First-principles data

According to HSE06 + SOC, conduction-band electrons in F<sub>6</sub>O<sub>4</sub>PbZr<sub>3</sub> [Fm-3m] has a 900 K Seebeck coefficient when doped to 1e+18 carriers per cubic centimeter of -735 μV/K, a 900 K Seebeck coefficient when doped to 1e+19 carriers per cubic centimeter of -536 μV/K, a 900 K Seebeck coefficient when doped to 1e+20 carriers per cubic centimeter of -338 μV/K and a 900 K Seebeck coefficient when doped to 1e+21 carriers per cubic centimeter of -133 μV/K.

At the r2SCAN + SOC level, p-type carriers in AsO<sub>6</sub>VZn [P-31c] shows a 900 K Seebeck coefficient when doped to 1e+18 carriers per cubic centimeter of 832 μV/K, a 900 K Seebeck coefficient when doped to 1e+19 carriers per cubic centimeter of 638 μV/K, a 900 K Seebeck coefficient when doped to 1e+20 carriers per cubic centimeter of 440 μV/K and a 900 K Seebeck coefficient when doped to 1e+21 carriers per cubic centimeter of 242 μV/K.

According to HSE06 + SOC, p-type carriers in Be<sub>2</sub>MgS<sub>3</sub> [Cc] has a 900 K Seebeck coefficient when doped to 1e+18 carriers per cubic centimeter of 753 μV/K, a 900 K Seebeck coefficient when doped to 1e+19 carriers per cubic centimeter of 555 μV/K, a 900 K Seebeck coefficient when doped to 1e+20 carriers per cubic centimeter of 359 μV/K and a 900 K Seebeck coefficient when doped to 1e+21 carriers per cubic centimeter of 176 μV/K.

At the r2SCAN + SOC level, conduction-band electrons in MoS<sub>2</sub> [P-6m2] shows a 900 K Seebeck coefficient when doped to 1e+18 carriers per cubic centimeter of -763 μV/K, a 900 K Seebeck coefficient when doped to 1e+19 carriers per cubic centimeter of -571 μV/K, a 900 K Seebeck coefficient when doped to 1e+20 carriers per cubic centimeter of -374 μV/K and a 900 K Seebeck coefficient when doped to 1e+21 carriers per cubic centimeter of -187 μV/K.

According to r2SCAN + SOC, p-type carriers in O<sub>3</sub>PdSr<sub>2</sub> [Immm] (remark: The undoped crystal's own electrons and holes change the coefficient by 10 μV/K or more up to 10¹⁹ per cm³ at 600 K and up to 10²⁰ at 900 K, and the second set's often at heavier doping and lower temperature too. Those values, of which some even have their sign reversed, hang on the gap, and on giving electrons and holes the same relaxation time. r2SCAN usually makes a gap too narrow. HSE06 gives these bands a gap of 2.03 eV) has a 900 K Seebeck coefficient when doped to 1e+18 carriers per cubic centimeter of -224 μV/K, a 900 K Seebeck coefficient when doped to 1e+19 carriers per cubic centimeter of -164 μV/K, a 900 K Seebeck coefficient when doped to 1e+20 carriers per cubic centimeter of 283 μV/K and a 900 K Seebeck coefficient when doped to 1e+21 carriers per cubic centimeter of 225 μV/K.

At the r2SCAN + SOC level, holes in Ag2GeTeS2 [Imm2] (remark: The undoped crystal's own electrons and holes change the coefficient by 10 μV/K or more up to 10¹⁸ per cm³ at 600 K and up to 10¹⁹ at 900 K, and the second set's often at heavier doping and lower temperature too. Those values, of which some even have their sign reversed, hang on the gap, and on giving electrons and holes the same relaxation time. r2SCAN usually makes a gap too narrow. HSE06 gives these bands a gap of 0.97 eV) shows a 900 K Seebeck coefficient when doped to 1e+18 carriers per cubic centimeter of -150 μV/K, a 900 K Seebeck coefficient when doped to 1e+19 carriers per cubic centimeter of 172 μV/K, a 900 K Seebeck coefficient when doped to 1e+20 carriers per cubic centimeter of 241 μV/K and a 900 K Seebeck coefficient when doped to 1e+21 carriers per cubic centimeter of 102 μV/K.

According to HSE06 + SOC, p-type carriers in CaCrO<sub>4</sub> [I4<sub>1</sub>/amd] has a 900 K Seebeck coefficient when doped to 1e+18 carriers per cubic centimeter of 877 μV/K, a 900 K Seebeck coefficient when doped to 1e+19 carriers per cubic centimeter of 679 μV/K, a 900 K Seebeck coefficient when doped to 1e+20 carriers per cubic centimeter of 481 μV/K and a 900 K Seebeck coefficient when doped to 1e+21 carriers per cubic centimeter of 286 μV/K.

At the r2SCAN + SOC level, p-type carriers in Ca<sub>7</sub>Cl<sub>2</sub>H<sub>12</sub> [P-6] (remark: The holes are so heavy that they may hop rather than move in bands, which the calculation assumes) shows a 900 K Seebeck coefficient when doped to 1e+18 carriers per cubic centimeter of 834 μV/K, a 900 K Seebeck coefficient when doped to 1e+19 carriers per cubic centimeter of 636 μV/K, a 900 K Seebeck coefficient when doped to 1e+20 carriers per cubic centimeter of 437 μV/K and a 900 K Seebeck coefficient when doped to 1e+21 carriers per cubic centimeter of 237 μV/K.

At the r2SCAN + SOC level, holes in S4I2O15 [P1] (remark: The holes are so heavy that they may hop rather than move in bands, which the calculation assumes) shows a 900 K Seebeck coefficient when doped to 1e+18 carriers per cubic centimeter of 744 μV/K, a 900 K Seebeck coefficient when doped to 1e+19 carriers per cubic centimeter of 545 μV/K, a 900 K Seebeck coefficient when doped to 1e+20 carriers per cubic centimeter of 347 μV/K and a 900 K Seebeck coefficient when doped to 1e+21 carriers per cubic centimeter of 146 μV/K.

According to HSE06 + SOC, p-type carriers in Bi<sub>2</sub>O<sub>4</sub>Sr [R-3m] has a 900 K Seebeck coefficient when doped to 1e+18 carriers per cubic centimeter of 740 μV/K, a 900 K Seebeck coefficient when doped to 1e+19 carriers per cubic centimeter of 542 μV/K, a 900 K Seebeck coefficient when doped to 1e+20 carriers per cubic centimeter of 344 μV/K and a 900 K Seebeck coefficient when doped to 1e+21 carriers per cubic centimeter of 157 μV/K.

At the HSE06 + SOC level, p-type carriers in stetindite (CeO<sub>4</sub>Si) shows a 900 K Seebeck coefficient when doped to 1e+18 carriers per cubic centimeter of 851 μV/K, a 900 K Seebeck coefficient when doped to 1e+19 carriers per cubic centimeter of 652 μV/K, a 900 K Seebeck coefficient when doped to 1e+20 carriers per cubic centimeter of 454 μV/K and a 900 K Seebeck coefficient when doped to 1e+21 carriers per cubic centimeter of 257 μV/K.

According to HSE06 + SOC, conduction-band electrons in As<sub>7</sub>Ga<sub>8</sub>N [F-43m] has a 900 K Seebeck coefficient when doped to 1e+18 carriers per cubic centimeter of 2 μV/K, a 900 K Seebeck coefficient when doped to 1e+19 carriers per cubic centimeter of -7 μV/K and a 900 K Seebeck coefficient when doped to 1e+20 carriers per cubic centimeter of -65 μV/K.

According to r2SCAN + SOC, p-type carriers in AsF<sub>7</sub>Zn [Imma] has a 900 K Seebeck coefficient when doped to 1e+18 carriers per cubic centimeter of 765 μV/K, a 900 K Seebeck coefficient when doped to 1e+19 carriers per cubic centimeter of 566 μV/K, a 900 K Seebeck coefficient when doped to 1e+20 carriers per cubic centimeter of 368 μV/K and a 900 K Seebeck coefficient when doped to 1e+21 carriers per cubic centimeter of 171 μV/K.

At the r2SCAN + SOC level, p-type carriers in Cu<sub>3</sub>O<sub>4</sub>P [I-42m] (remark: The undoped crystal's own electrons and holes change the coefficient by 10 μV/K or more up to 10²¹ per cm³ at 300 K, up to 10²¹ at 600 K and up to 10²¹ at 900 K, and the second set's often at heavier doping and lower temperature too. Those values, of which some even have their sign reversed, hang on the overlap, and on giving electrons and holes the same relaxation time. r2SCAN can close a real gap. HSE06 gives these bands a gap of 1.26 eV) shows a 900 K Seebeck coefficient when doped to 1e+18 carriers per cubic centimeter of -49 μV/K, a 900 K Seebeck coefficient when doped to 1e+19 carriers per cubic centimeter of -49 μV/K, a 900 K Seebeck coefficient when doped to 1e+20 carriers per cubic centimeter of -47 μV/K and a 900 K Seebeck coefficient when doped to 1e+21 carriers per cubic centimeter of -23 μV/K.

According to r2SCAN + SOC, p-type carriers in GeSb<sub>2</sub>Te<sub>4</sub> [R3m] (remark: The undoped crystal's own electrons and holes change the coefficient by 10 μV/K or more up to 10¹⁹ per cm³ at 300 K, up to 10²⁰ at 600 K and up to 10²⁰ at 900 K, and the second set's often at heavier doping and lower temperature too. Those values hang on the overlap, and on giving electrons and holes the same relaxation time. r2SCAN can close a real gap. HSE06 gives these bands no gap) has a 900 K Seebeck coefficient when doped to 1e+18 carriers per cubic centimeter of 27 μV/K, a 900 K Seebeck coefficient when doped to 1e+19 carriers per cubic centimeter of 37 μV/K, a 900 K Seebeck coefficient when doped to 1e+20 carriers per cubic centimeter of 101 μV/K and a 900 K Seebeck coefficient when doped to 1e+21 carriers per cubic centimeter of 64 μV/K.

At the r2SCAN + SOC level, conduction-band electrons in TaTe<sub>4</sub> [P4/mcc] (remark: The undoped crystal's own electrons and holes change the coefficient by 10 μV/K or more up to 10²¹ per cm³ at 300 K, up to 10²¹ at 600 K and up to 10²¹ at 900 K, and the second set's often at heavier doping and lower temperature too. Those values hang on the overlap, and on giving electrons and holes the same relaxation time. r2SCAN can close a real gap. HSE06 gives these bands no gap) shows a 900 K Seebeck coefficient when doped to 1e+18 carriers per cubic centimeter of -13 μV/K, a 900 K Seebeck coefficient when doped to 1e+19 carriers per cubic centimeter of -13 μV/K, a 900 K Seebeck coefficient when doped to 1e+20 carriers per cubic centimeter of -12 μV/K and a 900 K Seebeck coefficient when doped to 1e+21 carriers per cubic centimeter of -6 μV/K.

At the HSE06 + SOC level, conduction-band electrons in chalcopyrite GaInSb<sub>2</sub> shows a 900 K Seebeck coefficient when doped to 1e+18 carriers per cubic centimeter of -248 μV/K, a 900 K Seebeck coefficient when doped to 1e+19 carriers per cubic centimeter of -205 μV/K and a 900 K Seebeck coefficient when doped to 1e+20 carriers per cubic centimeter of -160 μV/K.

According to r2SCAN + SOC, electrons in BaTa2O6 [P-31m] (remark: The electrons are so heavy that they may hop rather than move in bands, which the calculation assumes) has a 900 K Seebeck coefficient when doped to 1e+18 carriers per cubic centimeter of -909 μV/K, a 900 K Seebeck coefficient when doped to 1e+19 carriers per cubic centimeter of -711 μV/K, a 900 K Seebeck coefficient when doped to 1e+20 carriers per cubic centimeter of -512 μV/K and a 900 K Seebeck coefficient when doped to 1e+21 carriers per cubic centimeter of -314 μV/K.

At the r2SCAN + SOC level, conduction-band electrons in Ga<sub>13</sub>Nb<sub>5</sub> [Cmmm] (remark: The undoped crystal's own electrons and holes change the coefficient by 10 μV/K or more up to 10²¹ per cm³ at 300 K, up to 10²¹ at 600 K and up to 10²¹ at 900 K, and the second set's often at heavier doping and lower temperature too. Those values, of which some even have their sign reversed, hang on the overlap, and on giving electrons and holes the same relaxation time. HSE06 gives these bands no gap) shows a 900 K Seebeck coefficient when doped to 1e+18 carriers per cubic centimeter of 32 μV/K, a 900 K Seebeck coefficient when doped to 1e+19 carriers per cubic centimeter of 32 μV/K, a 900 K Seebeck coefficient when doped to 1e+20 carriers per cubic centimeter of 33 μV/K and a 900 K Seebeck coefficient when doped to 1e+21 carriers per cubic centimeter of 34 μV/K.

According to r2SCAN + SOC, p-type carriers in Au<sub>2</sub>BaF<sub>8</sub> [I-4] (remark: The holes are so heavy that they may hop rather than move in bands, which the calculation assumes) has a 900 K Seebeck coefficient when doped to 1e+18 carriers per cubic centimeter of 857 μV/K, a 900 K Seebeck coefficient when doped to 1e+19 carriers per cubic centimeter of 658 μV/K, a 900 K Seebeck coefficient when doped to 1e+20 carriers per cubic centimeter of 460 μV/K and a 900 K Seebeck coefficient when doped to 1e+21 carriers per cubic centimeter of 260 μV/K.

At the HSE06 + SOC level, p-type carriers in Be<sub>2</sub>SSe [I-42d] shows a 900 K Seebeck coefficient when doped to 1e+18 carriers per cubic centimeter of 695 μV/K, a 900 K Seebeck coefficient when doped to 1e+19 carriers per cubic centimeter of 498 μV/K, a 900 K Seebeck coefficient when doped to 1e+20 carriers per cubic centimeter of 305 μV/K and a 900 K Seebeck coefficient when doped to 1e+21 carriers per cubic centimeter of 143 μV/K.

According to HSE06 + SOC, conduction-band electrons in γ-O<sub>2</sub>Se [Pmc2<sub>1</sub>] has a 900 K Seebeck coefficient when doped to 1e+18 carriers per cubic centimeter of -698 μV/K, a 900 K Seebeck coefficient when doped to 1e+19 carriers per cubic centimeter of -500 μV/K, a 900 K Seebeck coefficient when doped to 1e+20 carriers per cubic centimeter of -304 μV/K and a 900 K Seebeck coefficient when doped to 1e+21 carriers per cubic centimeter of -124 μV/K.

At the HSE06 + SOC level, p-type carriers in As<sub>3</sub>SbSe<sub>6</sub> [P2<sub>1</sub>/m] shows a 900 K Seebeck coefficient when doped to 1e+18 carriers per cubic centimeter of 247 μV/K, a 900 K Seebeck coefficient when doped to 1e+19 carriers per cubic centimeter of 467 μV/K, a 900 K Seebeck coefficient when doped to 1e+20 carriers per cubic centimeter of 279 μV/K and a 900 K Seebeck coefficient when doped to 1e+21 carriers per cubic centimeter of 108 μV/K.

At the r2SCAN + SOC level, negative charge carriers (e⁻) in KNaTeO3·3H2O [P31c, No. 159] shows a 900 K Seebeck coefficient when doped to 1e+18 carriers per cubic centimeter of -742 μV/K, a 900 K Seebeck coefficient when doped to 1e+19 carriers per cubic centimeter of -543 μV/K, a 900 K Seebeck coefficient when doped to 1e+20 carriers per cubic centimeter of -345 μV/K and a 900 K Seebeck coefficient when doped to 1e+21 carriers per cubic centimeter of -144 μV/K.